Simulation summary

MACE-MPA-0 (machine-learned potential) predicts that TaRuO4 (P21/c) has a unit cell volume (Z = 2) of 126.7 Å³.

rVV10 predicts that BiSb$_3$S$_2$Se$_4$ (Pm, monoclinic) has a unit cell volume (10 atoms) of 277.9 Å³ and a volume per atom of 27.79 Å³.

DFT (PBEsol) gives TlF3 (Pnma) a unit cell volume (Z = 4) of 201.2 Å³.

r²SCAN+rVV10 predicts that In$_2$Sb$_2$C$_4$N$_2$H$_{16}$Se$_7$ (C2/c, monoclinic) has a unit cell volume (132 atoms) of 2050 Å³.

r²SCAN+D3(BJ)-ATM predicts that Rb$_2$KTeH (P4/mmm, tetragonal) has a unit cell volume (Z = 1) of 164.4 Å³.

AM05 gives Ag$_2$PdPt$_5$ (Amm2, orthorhombic) a unit cell volume of 243.6 Å³ and a number of formula units Z of 2.

DFT (PBEsol) gives InZnSb (P4/nmm, tetragonal) a unit cell volume of 144.1 Å³, a number of atoms in the cell of 6 and a volume per atom of 24.02 Å³.

r2SCAN meta-GGA predicts that CuAu$_2$TaTeSe$_3$ (Cm, monoclinic) has a unit cell volume of 430.1 Å³, a number of formula units Z of 2 and a volume per atom of 26.88 Å³.